Computed values

PBE predicts that KAuS (Cmcm) has a unit cell volume of 357.8 Å³ and a number of formula units Z of 4.

r2SCAN gives LaIr2Ge2 (#129) a unit cell volume (Z = 2) of 187.0 Å³.

r2SCAN predicts that Tm3Sc2Al3O12 garnet has a unit cell volume (160 atoms) of 1824 Å³ and a volume per atom of 11.40 Å³.

PBEsol predicts that Ti5MoN6 (#139) has a unit cell volume of 272.9 Å³, a number of atoms in the cell of 24 and a volume per atom of 11.37 Å³.

SevenNet-0+D3(BJ) (machine-learned potential) gives Au2Bi2O2SSe (#99) a unit cell volume (8 atoms) of 144.7 Å³.

r2SCAN predicts that Heusler MgNi2In (Fm-3m) has a unit cell volume of 229.0 Å³ and a number of atoms in the cell of 16.

PBEsol predicts that BaSrTi2O6 (#38) has a unit cell volume (20 atoms) of 244.5 Å³.

PET-OMAD-S (machine-learned potential) predicts that Sn2HfGeSi2N8 (#6) has a unit cell volume (Z = 1) of 190.4 Å³.

PBE gives Zr2Nb6C3N5 (P3m1) a unit cell volume (16 atoms) of 187.5 Å³ and a volume per atom of 11.72 Å³.

r2SCAN predicts that Ag2HfGeO5 (#62) has a unit cell volume (Z = 4) of 476.6 Å³.

r2SCAN gives La2NiAg2 (#139) a unit cell volume of 231.2 Å³ and a number of atoms in the cell of 10.

PET-OMat-S (machine-learned potential) gives ZrMoGe (Pnma) a unit cell volume of 211.5 Å³ and a number of formula units Z of 4.

r2SCAN predicts that Ti3Ni7Be2 (R-3m) has a unit cell volume (hexagonal axes, 36 atoms) of 414.0 Å³ and a volume per atom of 11.50 Å³.

PBEsol gives VO (#166) a unit cell volume (hexagonal axes) of 51.24 Å³, a number of formula units Z of 3 and a volume per atom of 8.539 Å³.

r2SCAN+rVV10 predicts that Cd4S3Se (Pmm2) has a unit cell volume of 180.1 Å³ and a number of formula units Z of 1.

PBEsol gives AgCrZrS4 (P2/m) a unit cell volume of 137.3 Å³, a number of formula units Z of 1 and a volume per atom of 19.61 Å³.